LaPt in Cmcm, (010) surface by r2SCAN (remark: on (010), nearest to La and Pt) → energy of CH4's fragments side by side in r2SCAN -0.02 eV